DFT results

When melt-quenched amorphous antimony-tellurium-selenium (40 at.% Sb, 28 at.% Te and 32 at.% Se) is calculated with r2SCAN+rVV10 (remark: a learned potential made the glass), the material density is 5.53 g/cc.
When triclinic Br₃V (P1̄, No. 2) (at a temperature of 300 K) is calculated with r2SCAN+U+rVV10, the phonon frequency at which cumulative κ_lat reaches 50% of the total is 38 1/cm and the phonon frequency at which cumulative κ_lat reaches 90% of the total is 100 1/cm.
When MgPd2Zn3 (C2/m) is calculated with r²SCAN, the free-carrier plasma energy without interband screening is 5.82 eV, the lowest of the three principal unscreened plasma energies is 5.08 eV, the localized surface plasmon resonance quality factor −ε_1/ε_2 at 633 nm is 1.2, the absorptance averaged over the solar spectrum in the opaque limit is 25 %, the T_lum (film thickness 10 nm) is 35 % and the hyperbolic bandwidth is 0.00 eV.
When P63/mmc AuSn(10-10) on R3m MoS2(0001) is calculated with r2SCAN+rVV10, the d_min (film–substrate) is 2.83 Å and the potential step due to the interface dipole is -0.38 eV.
When tetragonal In₄Pt₃RhSr₂ (P4̄m2, No. 115) is calculated with r²SCAN, the calculated E_g is 0.00 eV.
We ran PBEsol on CaLaPt2Ni6B2 (P6/mmm) (+2% biaxial strain in the (0001) plane) and found that its density of states N(E) averaged over approximately E_F ± 0.4 eV is 0.485 states/eV per atom, its elastic strain energy is 9.948 meV atom⁻¹ and its average in-plane stress (σ_xx + σ_yy)/2 (tensile > 0) is 5.863 GPa.
When tetragonal Eu₂PbSnTe₄ (P4/mmm, No. 123) is calculated with r2SCAN+rVV10, the V_zz(Sn) is 1.08 ×10²¹ V/m² and the η of the EFG at Sn is 0.06.
We ran r²SCAN on rhombohedral Bi₂Ti₃ (R3̄m, No. 166) and found that its average partial charge on titanium by Bader partitioning is 0.70 e and its average partial charge on bismuth by Bader partitioning is -1.05 e.
We ran r2SCAN with HSE06 band edges on vanadium incorporated on the aluminum sublattice in tetragonal AgAl₃As₂Se₂ (P4̄m2, No. 115) (2f position, fractional coordinates 0.5, 0.5, 0.26) (remark: further charges may be stable) and found that its number of singly occupied orbitals in the +1 charge state is 1, its number of singly occupied orbitals in the 0 charge state is 2 and its number of singly occupied orbitals in the -1 charge state is 3.
When rhombohedral CaS₃V₂ (R3̄c, No. 167) is calculated with PBEsol+DMFT at 600 K, the share of the density of states projected onto magnetic ions at the poorer gap edge in dynamical mean-field theory (0 if there is no gap or a wide band sets it) is 83 %.
When rhombohedral S₄TaW (R3m, No. 160) (SL with (m, n) = (1, 1)) is calculated with SCAN, the density of states N(E) averaged over approximately E_F ± 0.4 eV is 0.331 states/eV per atom.
When the (110) face of orthorhombic Ca₂GaMnO₅ (Ima2, No. 46) (outermost layer half a layer of Mn, subsurface CaO) is calculated with r²SCAN, the outward shift δz of outer Mn atoms with respect to mid-slab is -0.19 Å.